PbCd2UO6 (R-3) was studied in DFT-r2SCAN, where its formation energy equals -2.05 eV per atom.